{"formula": "rhombohedral KZrO2", "sg": "R-3m, no. 166", "xc": "r2SCAN", "density [g/cm^3]": 4.77, "signed distance to the hull of all other phases (positive above) [meV atom⁻¹]": 189, "cohesive energy (E_coh) [eV per atom]": 5.67, "density of states at the Fermi level [per eV per atom]": 0.34}
{"formula": "tetragonal Sc4CPb2", "sg": "I4/mmm, no. 139", "xc": "r2SCAN", "density [g/cm^3]": 6.660, "mean nearest-neighbour (NN) spacing [Å]": 2.489, "unit cell dimension a [Å]": 4.478, "lattice parameter c [Å]": 15.07, "average Pb-site bond length (9 nearest neighbors) [Å]": 3.137}
{"formula": "rhombohedral Cs4Ge4Ta2O15", "sg": "R-3m, no. 166", "xc": "r2SCAN", "density [g/cm^3]": 5.19, "signed distance to the hull of all other phases (positive above) [meV atom⁻¹]": 51, "cohesive energy (E_coh) [eV per atom]": 5.32}
{"formula": "SrAg3Ge", "sg": "I4mm", "xc": "r2SCAN", "density [g/cm^3]": 7.10}
{"formula": "Y17Zr6TiO36", "sg": "P1", "xc": "r2SCANh", "density [g/cm^3]": 5.22, "signed distance to the hull of all other phases (positive above) [meV atom⁻¹]": 82}
{"formula": "Zn0.66W0.18Mg0.09Ga0.07Ox glass", "xc": "r2SCAN+rVV10", "remark": "a learned potential made the glass", "density [g/cm^3]": 5.78}
{"formula": "SrCa3Cu2Sb2", "sg": "P-4m2", "xc": "r2SCAN", "density [g/cm^3]": 4.492, "mean nearest-neighbour (NN) spacing [Å]": 3.228, "unit cell dimension a [Å]": 5.341, "lattice parameter c [Å]": 7.496, "average distance from Sr to its 8 nearest neighbors [Å]": 3.326, "average distance from Ca to its 8 nearest neighbors [Å]": 3.243}
{"formula": "Si0.68Li0.21Y0.11Ox glass", "xc": "r2SCAN+rVV10", "remark": "a learned potential made the glass", "density [g/cm^3]": 2.709, "Young modulus [GPa]": 70.841, "average cation CN": 4.150, "mean nearest-neighbour bond distance [Å]": 1.791, "formation energy per atom (E_form) [eV per atom]": -2.997}